monoclinic InCrCl4 [C2/c] by r2SCAN+U+rVV10 => effective mass of conduction electrons along a direction inclined 7° to the reciprocal lattice vector a* 1.9 m_0, electron effective mass me* along the b direction 2.0 m_0, electron m* at 7° relative to the c axis 4.4 m_0